DFT results

Task: estimate the EAM (force field) result for TiMoFe2 [P4/mmm].
Answer: volume of the conventional unit cell (4 atoms) 55.11 Å³ and volume per atom 13.78 Å³

Task: estimate the LDA result for MoPt [P4/mmm].
Answer: unit-cell volume 29.40 Å³ and number of formula units Z 1